trigonal Ti2Mo2S5Te3 [P3m1, #156], uniaxially strained by +2.25% along [1-100], zero transverse strain by optB86b-vdW => DOS within ~0.4 eV of EF 0.460 states/eV per atom
hexagonal LaPt3Al2 [P6/mmm, #191] by r2SCAN-L (remark: doubtful) => DOS within ~0.4 eV of EF 0.457 states/eV per atom
hexagonal HfNbN2 [P-6m2, #187] by SOGGA => DOS within ~0.4 eV of EF 0.297 states/eV per atom
TaHg3 [Pm-3m], Pb substituting for Hg, 8.33% Pb by GGA-PBEsol => DOS within ~0.4 eV of EF 0.360 states/eV per atom
cubic Y4AsSe3 [Pm-3m, #221], lutetium atom occupying an yttrium lattice site (next to 2 As and 4 Se), 1 out of 16 by rev-vdW-DF2 => DOS within ~0.4 eV of EF 0.435 states/eV per atom
orthorhombic La2Cu4AlSn3 [C222, #21] by OFR2 => DOS within ~0.4 eV of EF 0.397 states/eV per atom
trigonal Sn3Ge2Te10 [P-3m1, #164] by rVV10 => DOS within ~0.4 eV of EF 0.660 states/eV per atom
tetragonal IrNiSi [P4/nmm, #129], neutral iridium antisite on the nickel site, cell size N_atoms = 24 by BLYP => DOS within ~0.4 eV of EF 0.762 states/eV per atom
tetragonal Ti2IrCo2PtAl2 [P-4m2, #115], iron atom occupying a cobalt lattice site (site 2 of 2), x_Fe = 25% by GGA-PBEsol => DOS within ~0.4 eV of EF 0.593 states/eV per atom, spin polarisation of the electronic states near the Fermi level 26.05 %, total magnetic moment per cell 3.597 μ_B, max. atomic spin moment ms 1.110 μ_B
monoclinic In5AsSb4 [C2/m, #12], neutral indium antisite on the antimony site (site 1 of 2), cell size N_atoms = 30 by GGA-PBEsol => DOS within ~0.4 eV of EF 0.517 states/eV per atom
monoclinic CaCuAuSn2 [P2/c, #13], (2,2) superlattice by optB88-vdW => DOS within ~0.4 eV of EF 0.389 states/eV per atom
trigonal Au2Cu7Sn3 [P3m1, #156], in the Ni2Cu7Sn3 lattice by r²SCAN => DOS within ~0.4 eV of EF 0.193 states/eV per atom
tetragonal MgV2Ga4 [I4/mmm, #139] by GGA-PBEsol => DOS within ~0.4 eV of EF 0.575 states/eV per atom
trigonal Ge3Si2C [P3m1, #156], -1.5% [0001] uniaxial strain by r²SCAN => DOS within ~0.4 eV of EF 0.103 states/eV per atom, ΔE vs. the undeformed cell 3.107 meV/atom, uniaxial stress (tension positive) -3.695 GPa
D03 Fe3Ga, nickel atom occupying a gallium lattice site, x_Ni = 25% by vdW-DF2 => DOS within ~0.4 eV of EF 1.086 states/eV per atom, spin polarisation of the electronic states near the Fermi level -46.86 %, total magnetic moment per cell 27.56 μ_B, max. atomic spin moment ms 2.401 μ_B
orthorhombic MgRh4Al3 [Cmmm, #65] by GGA-PBEsol => DOS within ~0.4 eV of EF 0.195 states/eV per atom, total-energy difference E − E(ordered P4/mmm) -0.976 meV/atom
tetragonal Pt12Ni3Cu [P4/mmm, #123], silver atom occupying a platinum lattice site (site 3 of 5), x_Ag = 4.17% by r²SCAN => DOS within ~0.4 eV of EF 0.996 states/eV per atom, spin polarisation of the electronic states near the Fermi level -24.48 %, max. atomic spin moment ms 0.990 μ_B
Pd8PtTe6 [P1], far pair by OFR2 => DOS within ~0.4 eV of EF 0.562 states/eV per atom
monoclinic Sc2BiTe [C2/m, #12] by HSE => DOS within ~0.4 eV of EF 0.465 states/eV per atom
Mo2CuAl9 [P312], neutral Cu-on-Mo antisite (next to 12 Al), 36-atom cell by EV93 => DOS within ~0.4 eV of EF 0.409 states/eV per atom
orthorhombic Ti3NiAl6 [Amm2, #38] by r²SCAN => DOS within ~0.4 eV of EF 0.688 states/eV per atom
monoclinic Zr4GeP2 [P21/m, #11], neutral hydrogen interstitial defect, cell size N_atoms = 28 by optB88-vdW => DOS within ~0.4 eV of EF 0.471 states/eV per atom
rhombohedral Lu4Sb2BiAs [R-3m, #166], (2,2) superlattice by GGA-PBEsol => DOS within ~0.4 eV of EF 0.172 states/eV per atom
trigonal TaSi5C6 [P3m1, #156] by r²SCAN => DOS within ~0.4 eV of EF 0.173 states/eV per atom
tetragonal BaAg2Zn2 [I4/mmm, #139], gallium atom occupying a zinc lattice site, 1 out of 10 by r2SCAN+D3(BJ) => DOS within ~0.4 eV of EF 0.478 states/eV per atom
rhombohedral Nb6Fe7 [R-3m, #166] by AM05 => DOS within ~0.4 eV of EF 1.218 states/eV per atom, spin polarisation of the electronic states near the Fermi level -7.63 %, max. atomic spin moment ms 1.242 μ_B
tetragonal Ta4CuGa [I422, #97], neutral tantalum-site vacancy, cell size N_atoms = 24 by HSE => DOS within ~0.4 eV of EF 0.581 states/eV per atom
Rh6FeIr [P-6m2], 1 + 1 superlattice by r2SCAN+SOC => DOS within ~0.4 eV of EF 1.042 states/eV per atom, max. atomic spin moment ms 3.390 μ_B, maximum absolute m_orb over all atomic sites 0.050 μ_B
monoclinic Sc4AgZn2Al [C2/m, #12], ordered, space group C2/m by GGA-PBEsol => DOS within ~0.4 eV of EF 0.805 states/eV per atom, total-energy difference E − E(ordered R-3m) 0.588 meV/atom
trigonal ZrMoSe2Te2 [P-3m1, #164] by OFR2 => DOS within ~0.4 eV of EF 0.558 states/eV per atom
hexagonal MgLaSn [P63/mmc, #194], neutral carbon interstitial defect, cell size N_atoms = 36 by HSE => DOS within ~0.4 eV of EF 0.391 states/eV per atom
V3PtN [Pm-3m], H substituting for N, 1 in 7 by r²SCAN => DOS within ~0.4 eV of EF 0.864 states/eV per atom